{"formula": "orthorhombic LaAl", "sg": "Pbcm", "xc": "r2SCAN meta-GGA", "width of hyperbolic range [eV]": 0.00, "mean interband ε2 from 800 to 2500 nm": 52}
{"formula": "ZnAl5", "sg": "Amm2", "xc": "r2SCAN meta-GGA", "width of hyperbolic range [eV]": 0.00, "mean interband ε2 from 800 to 2500 nm": 90}
{"formula": "tetragonal SrRhGe2Si", "sg": "I4mm", "xc": "r2SCAN meta-GGA", "width of hyperbolic range [eV]": 0.00, "mean interband ε2 from 800 to 2500 nm": 47}
{"formula": "Ni8Al2As", "sg": "Immm", "xc": "r2SCAN meta-GGA", "width of hyperbolic range [eV]": 0.00, "mean interband ε2 from 800 to 2500 nm": 43}